First-principles data

According to r²SCAN+D3(BJ), face-centered cubic argon has a volume of the unit cell of 148.5 Å³, a number of atoms in the cell of 4 and a volume per atom of 37.14 Å³. According to PBE0, LuSc₃O₆ (space group Ia-3) has a volume of the unit cell of 990.4 Å³, a number of atoms in the cell of 80 and a volume per atom of 12.38 Å³. According to r²SCAN+rVV10, Sc2CO (space group R-3m) has a volume of the unit cell (hexagonal axes, 12 atoms) of 142.6 Å³ and a volume per atom of 11.88 Å³. At the vdW-DF-cx level, AgBiTe₂ (silver bismuth telluride) (space group P4/mmm) shows a volume of the unit cell (Z = 1) of 116.6 Å³. At the PBEsol level, ScIn₃Ga₂P₆ (space group Cm) shows a volume of the unit cell (Z = 2) of 565.8 Å³. According to r2SCAN, Ru₄RhPt₄ (space group I4/mmm) has a volume of the unit cell (Z = 2) of 257.6 Å³. According to optB88-vdW, delta-WN (space group P-6m2) has a volume of the unit cell of 20.61 Å³, a number of atoms in the cell of 2 and a volume per atom of 10.31 Å³. According to PBEsol, rock salt magnesium selenide (space group Fm-3m) has a volume of the unit cell of 161.7 Å³ and a number of formula units Z of 4.